Simulation summary

With HSE06 hybrid DFT, we obtain for the (0 1 0) facet of monoclinic In$_2$MnNiO$_6$ [P2$_1$/c, No. 14] (slab thickness = 5.3 Å) a surface EA of 4.62 eV.

With r2SCAN+rVV10, we obtain for amorphous Hf58La23Si14Al5 oxide (remark: a learned potential made the glass) a minimum thermal conductivity κ$_{min}$ at 300 K from the Cahill model of 0.83 W/mK, a Cahill–Pohl κ$_{min}$ in the high-temperature limit of 0.91 W/mK, a v$_L$ of 4.52 km s⁻¹ and a shear sound velocity of 2.34 km s⁻¹.

Calculations on half-Heusler VCoGe with r2SCAN meta-GGA yield a wavenumber of the most intense Raman band of 257 cm^-1, a percent area of the most intense Raman band of 76, a scattering efficiency of the strongest Raman line of 16000 ×10⁻⁹ per cm per sr, a Raman efficiency summed over all modes of 21000 ×10⁻⁹ per cm per sr and an average electronic permittivity ε$_{el}$ of 24.94.

Calculations on a random alloy of Sr3Fe3Nb0.8Sb0.2Si2O14 [P321] with r2SCAN+U yield a cell volume per atom of 13.4 Å³ per atom.

Calculations on chalcopyrite AgGaTe$_2$ (+1.5% (001) biaxial strain, out-of-plane dimension fixed) with DFT (PBEsol) yield an elastic strain energy of 4.037 meV per atom and a mean in-plane stress (negative in compression) of 1.519 GPa.

With HSE06 hybrid DFT, we obtain for YSc3O6 [Ia-3] a net magnetic moment μ of 0.00 Bohr magnetons per atom.

Calculations on monoclinic C$_{10}$H$_{10}$N$_2$O$_2$S [Cc, No. 9] with r2SCAN+rVV10 yield an occupation n_2p per N atom of 3.7, a DOS-weighted average of E − E$_{VBM}$ over occupied N 2p states of -5.17 eV, an occupation n_3p per S atom of 3.8 and a DOS-weighted average of E − E$_{VBM}$ over occupied S 3p states of -3.00 eV.

Calculations on Na2AgBr3 [I4/mmm] with r2SCAN meta-GGA yield a total (electronic + ionic) dielectric constant of 8.6.

With r2SCAN+rVV10, we obtain for the tetragonal Zr$_3$GeO$_8$(101)/palmierite-type Ba$_3$V$_2$O$_8$(01$\bar{1}$2) interface a work of separation (WoS) of 1.56 J/m^2, a shortest nearest-neighbor distance across the interface of 2.10 Å and an interface dipole Δ of 1.17 eV.

Calculations on BaSr(CO3)2 [C2/c] with r2SCAN meta-GGA yield a second-order elastic constant C$_{46}$ of 2.7 GPa.

Calculations on triclinic C$_{18}$H$_{14}$N$_2$O$_4$ [P$\bar{1}$, No. 2] with HSE06 hybrid DFT yield a calculated direct gap E$_g$^dir of 4.07 eV and a calculated electronic band gap E$_g$ with SOC included of 4.04 eV.

Calculations on rhombohedral NaMnCl$_3$ [R$\bar{3}$, No. 148] with r2SCAN+U yield a net magnetic moment μ of 0.00 Bohr magnetons per atom.